Q: What does r2SCAN give for La2Zn6Ga3 in P-62m, #189?
A: The energy above hull is 73 meV/atom, the cohesive energy is 2.73 eV/atom, the states at Fermi level is 0.48 per eV per atom, the unenhanced Sommerfeld coefficient is 12.5 mJ/(mol K²) and the density is 6.79 g/cm³.

Q: What does r2SCAN give for BaAuAl6 in P4/mmm, #123?
A: The energy above hull is 8 meV/atom, the cohesive energy is 3.72 eV/atom, the states at Fermi level is 0.25 per eV per atom, the unenhanced Sommerfeld coefficient is 4.64 mJ/(mol K²), the density is 4.87 g/cm³ and the formation energy with spin-orbit coupling is -0.362 eV/atom.